DFT results

Within PET-MAD-S 1.6 (machine-learned potential), indium monoantimonide (InSb) is found to have a unit cell volume (8 atoms) of 279.8 Å³. ZnAl$_{2}$GeN$_{4}$ (space group I$\bar{4}$2m, no. 121) was studied in r2SCAN+rVV10, where its cell volume V (Z = 2) equals 172.8 Å³. SrCu$_{3}$O$_{4}$ (space group Cmmm, no. 65) was studied in MACE-MPA-0 (machine-learned potential), where its conventional cell volume equals 221.5 Å³, its number of atoms in the cell equals 16 and its volume per atom equals 13.84 Å³. β-tridymite silicon(IV) oxide (space group P6$_{3}$/mmc, no. 194) was studied in rigid-ion Morse (force field), where its volume of the conventional unit cell equals 204.1 Å³ and its number of formula units Z equals 4.